At the r2SCAN+rVV10 level, AlRb2CsS3 in C2/m, #12 shows an energy above hull of 0.0 meV/atom, a cohesive energy of 3.70 eV/atom and a density of 3.22 g/cm³.
At the r²SCAN level, PaAlSr2O6 in P21/c, #14 shows an energy above hull of 39 meV/atom, a cohesive energy of 6.54 eV/atom, a density of 6.61 g/cm³ and a formation energy with spin-orbit coupling of -3.488 eV/atom.
At the r2SCAN+rVV10 level, RuBrF4 in P1 shows an energy above hull of 40 meV/atom, a cohesive energy of 3.54 eV/atom and a density of 3.86 g/cm³.
At the r2SCAN+U level, NiMg2F6 in P42/mnm, #136 shows an energy above hull of 2 meV/atom and a density of 3.73 g/cm³.